Calculated properties

Crystal & Symmetry & Method & Result \\
\hline
hafnium vanadium boride (HfV4B2) & Cmmm & r2SCAN & resistivity–mean free path product along the worst axis 15.5 ×10⁻¹⁶ Ω m²; transport spin polarization 0.0 % \\
intermetallic La5Rh2In & I4/mcm & r2SCAN & resistivity–mean free path product along the worst axis 39.9 ×10⁻¹⁶ Ω m²; transport spin polarization -3 % \\
Mg7Zn2 & P-3m1 & r2SCAN & resistivity–mean free path product along the worst axis 11.6 ×10⁻¹⁶ Ω m² \\
Zn3Al2 & R-3m & r2SCAN & resistivity–mean free path product along the worst axis 9.20 ×10⁻¹⁶ Ω m² \\
intermetallic Sr2Ag9In3 & Cmcm & r2SCAN & resistivity–mean free path product along the worst axis 24.8 ×10⁻¹⁶ Ω m² \\
intermetallic Cr4Mn5 & I4/mmm & r2SCAN & resistivity–mean free path product along the worst axis 14.9 ×10⁻¹⁶ Ω m² \\
HfTi2Ni3PdAs4 & Pm & r2SCAN & resistivity–mean free path product along the worst axis 216 ×10⁻¹⁶ Ω m² \\
lanthanum palladium silicide (LaPd3Si) & P4mm & r2SCAN & resistivity–mean free path product along the worst axis 17.7 ×10⁻¹⁶ Ω m² \\
intermetallic Mg2Pd5Bi & I4/mmm & r2SCAN & resistivity–mean free path product along the worst axis 15.4 ×10⁻¹⁶ Ω m² \\
Y6MgFe2 & Immm & r2SCAN & resistivity–mean free path product along the worst axis 42.1 ×10⁻¹⁶ Ω m²; transport spin polarization 11 % \\
intermetallic TiVAl2 & P4/mmm & r2SCAN & resistivity–mean free path product along the worst axis 17.5 ×10⁻¹⁶ Ω m² \\
Au3ZnGa2 & Pmmn & r2SCAN & resistivity–mean free path product along the worst axis 18.0 ×10⁻¹⁶ Ω m² \\
intermetallic Sr2Ag3AuSn4 & P-4m2 & r2SCAN & resistivity–mean free path product along the worst axis 21.8 ×10⁻¹⁶ Ω m² \\
Mn3Zn5 & Cmmm & r2SCAN & resistivity–mean free path product along the worst axis 22.7 ×10⁻¹⁶ Ω m²; transport spin polarization 21 % \\
lanthanum ruthenium phosphide (La2Ru12P7) & P-6 & r2SCAN & resistivity–mean free path product along the worst axis 61.2 ×10⁻¹⁶ Ω m² \\
intermetallic Ba2AgAl3 & Cm & r2SCAN & resistivity–mean free path product along the worst axis 56.7 ×10⁻¹⁶ Ω m² \\
intermetallic Nb3Mn8Zn & Cm & r2SCAN & resistivity–mean free path product along the worst axis 32.9 ×10⁻¹⁶ Ω m²; transport spin polarization 11 % \\
zirconium ruthenium boride (ZrRuB4) & Cmmm & r2SCAN & resistivity–mean free path product along the worst axis 19.1 ×10⁻¹⁶ Ω m² \\
intermetallic La3Ag2Ga3 & Cmcm & r2SCAN & resistivity–mean free path product along the worst axis 32.1 ×10⁻¹⁶ Ω m² \\
VCo9Al2 & P4/mmm & r2SCAN & resistivity–mean free path product along the worst axis 27.7 ×10⁻¹⁶ Ω m²; transport spin polarization 9 % \\
intermetallic SrPdSn3 & I4mm & r2SCAN & resistivity–mean free path product along the worst axis 24.4 ×10⁻¹⁶ Ω m² \\
ScFeNiSi2 & I-4m2 & r2SCAN & resistivity–mean free path product along the worst axis 16.4 ×10⁻¹⁶ Ω m² \\
Sb2Se & P21/m & r²SCAN+rVV10 & resistivity–mean free path product along the worst axis 500 ×10⁻¹⁶ Ω m² \\
intermetallic MgAg6Zn2 & C2/c & r2SCAN & resistivity–mean free path product along the worst axis 12.9 ×10⁻¹⁶ Ω m² \\